RbNaTe5 in Cm
functional: r2SCAN+rVV10
electron density-of-states effective mass: 0.60 m_0
N$_{c}$ at 300 K: 1.2e+19 cm^-3
CB1–CB2 separation: 0.75 eV
m$_{h}$*: 0.33 m_0
m$_{dh}$*: 0.40 m_0
effective density of states at the valence band edge at 300 K: 6.3e+18 cm^-3